Computed values

Compound & Space group & Method & Mean distance between the nitrogen site and the 4 closest atoms [Å] \\
\hline
Al2As2InN & No. 8 & r²SCAN & 2.066 \\